compound & space group & case & method & remark & result & expt. \\
\hline
Cu$_{2}$SeSnTe$_{2}$ & Imm2, No. 44 & - & r²SCAN+rVV10, with independent particles & - & film's extinction coefficient k at 365 nm 1.58; film's refractive index n at 365 nm 2.83 & - \\
Ca2ScOsO6 & P21/c & - & DFT (r2SCAN) & - & rms displacement at 298 K (Ca, a) 0.081 Å; rms displacement at 298 K (Ca, b) 0.078 Å; rms displacement at 298 K (Ca, c) 0.085 Å; rms displacement at 298 K (Sc, a) 0.062 Å; rms displacement at 298 K (Sc, b) 0.061 Å; rms displacement at 298 K (Sc, c) 0.062 Å & - \\
TiRh2Pt & P4/mmm & - & DFT (r2SCAN) & - & mean Bader charge (Ti) 1.61 e; mean Bader charge (Rh) -0.38 e; mean Bader charge (Pt) -0.84 e & - \\
orthorhombic B$_{2}$Ru & - & (100) facet, 18.5 Å film & GAM & - & work function 4.89 eV & - \\
PdAuSe4 & P2/m & - & DFT (r2SCAN) & - & states at the Fermi level per eV per atom of its element (Pd 4d) 0.64; states at the Fermi level per eV per atom of its element (Au 5d) 0.12; states at the Fermi level per eV per atom of its element (Se 4p) 0.41 & - \\
SSeTa & P3m1, No. 156 & - & r²SCAN+rVV10 & - & states at Fermi level with spin-orbit coupling 0.54 per eV per atom & - \\
amorphous B$_{60}$N$_{27}$H$_{8}$Si$_{5}$ (2.475 g/cm3) & - & - & r²SCAN+rVV10 & a learned potential made the glass & Cahill-Pohl minimum thermal conductivity at 300 K 1.9 W/(m K); Cahill-Pohl minimum thermal conductivity at high temperature 3.5 W/(m K); longitudinal speed of sound 11.6 km/s; transverse speed of sound 6.78 km/s & - \\
orthorhombic NaO$_{3}$Ta & Pnma, No. 62 & - & DFT (r2SCAN) & - & nearest neighbours (Ta–O) 1.98 Å; nearest neighbours (Na–O) 2.39 Å & - \\
Ba$_{8}$GeIn$_{2}$ & C2/m, No. 12 & - & DFT (r2SCAN) & - & net magnetic moment 0.18 μB/atom & - \\
Ga$_{2}$MgO$_{4}$ & R3m, No. 160 & - & DFT (r2SCAN) & - & electronic permittivity 3.56; ionic permittivity 6.48; refractive index 1.89; birefringence 0.036; reflectance below the gap 0.094; electronic polarisability 7.87 Å³ per formula unit & Ga2MgO4 (spinel, Fd-3m): refractive index = 1.869 (single crystal, at 800 nm, ellipsometry) \\
MgSe$_{4}$TeZn$_{4}$ & Cm, No. 8 & - & DFT (PBEsol) & - & hole mass (harmonic mean over directions) 0.269 m_e; shear modulus (Hill average) 23.95 GPa; Young's modulus (Hill average) 63.08 GPa; Poisson's ratio (Hill average) 0.317; longitudinal speed of sound in a polycrystal 4.224 km/s & - \\
AlFeO$_{8}$W$_{2}$ & P$\bar{1}$, No. 2 & - & r²SCAN+U & - & bulk modulus 224 GPa & - \\
BaNi$_{4}$Si$_{2}$Sr & P$\bar{6}$m2, No. 187 & - & DFT (r2SCAN) & - & calculated band gap 0.00 eV & - \\
Cu$_{2}$P$_{2}$Th & P$\bar{3}$m1, No. 164 & at 300 K & DFT (r2SCAN) & - & median speed (heat carriers along the worst direction) 1.6 km/s; median lifetime (heat carriers along the worst direction) 19 ps & - \\
Au$_{6}$CaSr & Pm$\bar{3}$, No. 200 & - & DFT (r2SCAN) & - & field gradient Vzz (Sr) 0.00 ×10²¹ V/m²; field gradient Vzz (Ca) 0.00 ×10²¹ V/m² & - \\
Se$_{3}$W & Im$\bar{3}$, No. 204 & -1% biaxial strain in the (001) plane & MACE-MPA-0 (machine-learned potential) & without LO-TO splitting & highest zone-center phonon frequency 236 cm-1 & - \\
pyrochlore Sc2Si2O7 & Fd-3m & -3% biaxial strain in the (111) plane & r²SCAN+D3(BJ)-ATM & - & lowest optical phonon at the zone centre (negative if imaginary) -54.41 cm⁻¹; mean electronic relative permittivity 4.078; long-wavelength refractive index (mean over directions) 2.019; birefringence (extraordinary less ordinary index) 0.005 & unstrained Sc2Si2O7 (thortveitite, C2/m): refractive index = 1.793 (single crystal, at 589 nm, middle principal value) \\
UHfTa2C4 & R3m & - & DFT (r2SCAN) & - & shear modulus 174 GPa; Young's modulus 423 GPa & - \\
C5HF4N & Pnma & - & r²SCAN+rVV10 & - & quadrupole coupling size (N) 4.07 MHz; highest NQR line (N) 3.11 MHz & - \\
BHf$_{3}$N$_{2}$ & Immm, No. 71 & - & DFT (r2SCAN) & - & rms displacement along one axis at 298 K (Hf) 0.051 Å; rms displacement along one axis at 298 K (B) 0.058 Å; rms displacement along one axis at 298 K (N) 0.061 Å & - \\
fingerite (Cu$_{11}$O$_{26}$V$_{6}$) & - & - & r²SCAN+U & - & formation energy -1.56 eV/atom & - \\
AlAs0.6875Sb0.3125/InAs0.25P0.75 on InP(001) & - & - & HSE06 with spin–orbit coupling & - & electron barrier from the first layer into the second -0.615 eV; hole barrier from the first layer into the second 0.186 eV; calculated first layer's gap 1.523 eV; calculated second layer's gap 1.094 eV & - \\
InNiPtZn & F$\bar{4}$3m, No. 216 & - & DFT (r2SCAN) & - & wavelength (dip in reflectance) 640 nm; reflectance (dip in reflectance) 43 % & - \\
Ho & Fm-3m & - & DFT (r2SCAN) & - & permittivity at 633 nm (ε1) -3.5; permittivity at 633 nm (ε2) 17 & - \\